First-principles data

C40 TaSi2 (P6222) by r²SCAN => energy of formation -0.45 eV/atom; vs experiment: formation enthalpy = -28.5 kcal/mol (hexagonal, 298 K)
YRh2GaSn (P4/nmm) by MACE-MPA-0 (machine-learned potential) => energy of formation -0.75 eV/atom
BaAgAu (P-6m2) by r²SCAN => energy of formation -0.58 eV/atom
Sr2MnPaO6 (I4/mmm) by r²SCAN+U => energy of formation -3.19 eV/atom
Ag8Se (Cmmm) by r²SCAN => energy of formation -0.01 eV/atom
Li7In (P-1) by HSE => energy of formation -0.15 eV/atom
Mn2Co (Imma) by r²SCAN => energy of formation -0.11 eV/atom
Ca3Pd3Al (Cmcm) by r²SCAN => energy of formation -0.74 eV/atom
Zn2In2S5 (P6_3mc) by r²SCAN+rVV10 => energy of formation -0.78 eV/atom
Rb2Ca2NpO6 (C2/m) by r²SCAN => energy of formation -2.86 eV/atom
BaYMn2O6 (P4/mmm) by HSE (remark: doubtful: it includes the strain energy of another functional's geometry) => energy of formation -2.46 eV/atom
NaVTeO6 (P-31c) by r²SCAN => energy of formation -1.77 eV/atom